DFT results

ThRe2SiC (Cmcm) | r²SCAN | unit cell volume (Z = 4): 324.2 Å³ | volume per atom: 16.21 Å³
fluorite-type barium fluoride | PBE+D3 | cell volume V (Z = 4): 244.2 Å³
CuAlSeS (Cc, #9) | HSE | cell volume: 323.7 Å³ | number of formula units Z: 4
HfTiNb₂O₈ (C222, #21) | GGA-PBE | conventional cell volume (24 atoms): 317.4 Å³
In₃PAs₂ (P3m1, #156) | GGA-PBE | conventional cell volume: 171.5 Å³ | number of atoms in the cell: 6
CdZn₃Se₃Te (Ima2, #46) | Stillinger-Weber (force field) | volume of the conventional unit cell: 812.7 Å³ | number of formula units Z: 4
TaPd₉In₂ (I4/mmm, #139) | r²SCAN | unit cell volume: 752.7 Å³ | number of atoms in the cell: 48 | volume per atom: 15.68 Å³
Al5AsSb4 (Cm) | AM05 | unit cell volume: 563.1 Å³ | number of formula units Z: 2
Na₂CaRuCl₈ (P2/m, #10) | r²SCAN+rVV10 | volume of the conventional unit cell: 298.0 Å³ | number of atoms in the cell: 12 | volume per atom: 24.83 Å³
Cr₂GeO₅ (Pmmn, #59) | r²SCAN+U | cell volume (16 atoms): 172.0 Å³ | volume per atom: 10.75 Å³
MoTe₃ (Cmcm, #63) | rev-vdW-DF2 | cell volume V (16 atoms): 405.0 Å³
Sn₅As₄S (I4/mmm, #139) | r²SCAN | unit cell volume (Z = 2): 477.2 Å³ | volume per atom: 23.86 Å³
Er₁₀Ru₁₀C₁₉ (Cm, #8) | r²SCAN | unit cell volume (Z = 2): 973.4 Å³ | volume per atom: 12.48 Å³
BaS2 (I4/mcm) | LDA | volume of the conventional unit cell (Z = 4): 310.5 Å³ | volume per atom: 25.87 Å³
H₄NI (P4/nmm, #129) | SevenNet-l3i5+D3(BJ) (machine-learned potential) | cell volume V: 155.2 Å³ | number of formula units Z: 2
Sc2Mn2C3 (C2/m) | r²SCAN | volume of the conventional unit cell: 164.4 Å³ | number of formula units Z: 2 | volume per atom: 11.74 Å³